## Ge(110)/V3Sb interface
r2SCAN meta-GGA results
interfacial energy γ: 1.11 J/m2